Computed values

## Al₅InSb₆ in #156
GGA-PBEsol results
lowest optical phonon at the zone centre (negative if imaginary): 26.85 cm⁻¹
mean lattice thermal conductivity at 300 K: 13.55 W/(m K)
lattice thermal conductivity across the c axis at 300 K: 16.03 W/(m K)
mean lattice thermal conductivity at 300 K with a single isotope of each element: 13.71 W/(m K)

## FeEuSr₂O₅ in #69
r²SCAN+U shifted to the HSE06 gap results
calculated onset above band gap: 0.00 eV
onset of direct absorption at 10 per μm: 2.37 eV
direct absorption at 589 nm: 0.00 per μm
efficiency of an ideal solar cell 0.5 μm thick by direct absorption: 18.6 %

## AgBSe2 in I-42d
r2SCAN meta-GGA results
electrons per atom (filled shells, Ag 4d): 9.9
band centre from the valence band top (filled shells, Ag 4d): -3.46 eV
electrons per atom (filled shells, B 2p): 2.3
electrons per atom (filled shells, Se 4p): 4.3
band centre from the valence band top (filled shells, Se 4p): -3.50 eV

## TaCoSi in F-43m
r2SCAN meta-GGA results
energy of formation: -0.62 eV/atom

## Sc2MgAl in P4/mmm
r2SCAN meta-GGA results
field gradient Vzz (Sc): -0.43 ×10²¹ V/m²
field gradient's asymmetry (Sc): 0.10
quadrupole coupling size (Sc): 2.28 MHz
highest NQR line (Sc): 0.488 MHz
field gradient Vzz (Mg): -0.60 ×10²¹ V/m²
field gradient's asymmetry (Mg): 0.00

## LaAcO2Te in I4mm
r²SCAN + spin-orbit coupling results
valence spin splitting: 0.00 meV
conduction spin splitting: 0.00 meV
conduction spin splitting coefficient α: 0.07 eV Å

## ReAgCl₄ in #2
r²SCAN+rVV10 results
hole mass (at 8° from b): 1.8 m_e
hole mass (at 21° from [1−11]): 4.2 m_e
hole mass (at 20° from [10−1]): 6.4 m_e

## perovskite HfSrS₃ in #62, strontium self-interstitial (Srᵢ)
r²SCAN with HSE06 band edges results
remark: further charges may be stable
transition level above valence band (+2/+1): 2.31 eV
transition level below conduction band (+2/+1): 0.02 eV
transition level above valence band (+1/0): 2.32 eV
transition level below conduction band (+1/0): 0.00 eV

## Bi₃Gd₃Ca₂TeO₁₃ in #12
a learned potential, on slabs that it relaxed and DFT didn't results
mean surface energy of the equilibrium shape, from slabs that a learned potential relaxed and DFT didn't: 0.54 J/m²
share of the equilibrium shape on its main form of face, from slabs that a learned potential relaxed and DFT didn't: 40 %
flatness of the equilibrium shape, from slabs that a learned potential relaxed and DFT didn't: 1.23
elongation of the equilibrium shape, from slabs that a learned potential relaxed and DFT didn't: 1.75
sphericity of the equilibrium shape, from slabs that a learned potential relaxed and DFT didn't: 0.80

## NaSmCoWO6 in P21
r²SCAN+rVV10 results
density: 7.38 g/cm³
energy above competing phases: 6 meV/atom

## MoTiV₂S₈ in #25
rVV10 results
remark: without LO-TO splitting
top optical phonon: 401 cm-1

## ZnPb₂O₂Cl₂ in #12, +1.5% biaxial strain in the (001) plane
r²SCAN+rVV10 results
lattice constant a: 11.67 Å
lattice constant b: 3.847 Å
lattice constant c: 7.418 Å
density: 6.891 g/cm³
mean distance to the nearest neighbour: 2.253 Å
shortest distance from Cl to its first shell of neighbours: 2.681 Å